Simulation summary

We ran r²SCAN on CuInGeS₄ [I4̄, #82] and found that its vibrational entropy (50 K) is 27.3 J/(mol K), its vibrational entropy (100 K) is 74.9 J/(mol K), its vibrational entropy (200 K) is 156.1 J/(mol K), its vibrational entropy (298 K) is 215.6 J/(mol K), its vibrational entropy (600 K) is 331.1 J/(mol K) and its vibrational entropy (1000 K) is 418.6 J/(mol K).
When Mg₂Al₂Se₅ [P3̄m1, #164] is calculated with r2SCAN+rVV10, the vibrational entropy (50 K) is 28.8 J/(mol K), the vibrational entropy (100 K) is 92.7 J/(mol K), the vibrational entropy (200 K) is 203.4 J/(mol K), the vibrational entropy (298 K) is 281.7 J/(mol K), the vibrational entropy (600 K) is 431.1 J/(mol K) and the vibrational entropy (1000 K) is 543.6 J/(mol K).
We ran r2SCAN+U+rVV10 on RbVBr3 [P63cm] and found that its vibrational entropy (50 K) is 47.0 J/(mol K), its vibrational entropy (100 K) is 103.5 J/(mol K), its vibrational entropy (200 K) is 178.5 J/(mol K), its vibrational entropy (298 K) is 225.5 J/(mol K), its vibrational entropy (600 K) is 311.5 J/(mol K) and its vibrational entropy (1000 K) is 374.5 J/(mol K).
We ran r²SCAN on TbRh2Ge2 [I4/mmm] and found that its vibrational entropy (50 K) is 18.0 J/(mol K), its vibrational entropy (100 K) is 58.5 J/(mol K), its vibrational entropy (200 K) is 125.5 J/(mol K), its vibrational entropy (298 K) is 171.0 J/(mol K), its vibrational entropy (600 K) is 255.5 J/(mol K) and its vibrational entropy (1000 K) is 318.5 J/(mol K).
We ran r²SCAN on HoPS4 [I41/acd] and found that its vibrational entropy (50 K) is 19.2 J/(mol K), its vibrational entropy (100 K) is 57.6 J/(mol K), its vibrational entropy (200 K) is 123.0 J/(mol K), its vibrational entropy (298 K) is 171.0 J/(mol K), its vibrational entropy (600 K) is 267.0 J/(mol K) and its vibrational entropy (1000 K) is 341.4 J/(mol K).
We ran r²SCAN on double perovskite Ba₂LuSbO₆ and found that its vibrational entropy (50 K) is 21 J/(mol K), its vibrational entropy (100 K) is 75 J/(mol K), its vibrational entropy (200 K) is 173 J/(mol K), its vibrational entropy (298 K) is 248 J/(mol K), its vibrational entropy (600 K) is 404 J/(mol K) and its vibrational entropy (1000 K) is 527 J/(mol K).
When SrPdP [P6₃/mmc, #194] is calculated with r²SCAN, the vibrational entropy (50 K) is 13.5 J/(mol K), the vibrational entropy (100 K) is 41.1 J/(mol K), the vibrational entropy (200 K) is 82.5 J/(mol K), the vibrational entropy (298 K) is 110.1 J/(mol K), the vibrational entropy (600 K) is 160.8 J/(mol K) and the vibrational entropy (1000 K) is 198.6 J/(mol K).
When Ba3ZnTiWO9 [P63mc] is calculated with r²SCAN, the vibrational entropy (50 K) is 36 J/(mol K), the vibrational entropy (100 K) is 114 J/(mol K), the vibrational entropy (200 K) is 256 J/(mol K), the vibrational entropy (298 K) is 369 J/(mol K), the vibrational entropy (600 K) is 600 J/(mol K) and the vibrational entropy (1000 K) is 783 J/(mol K).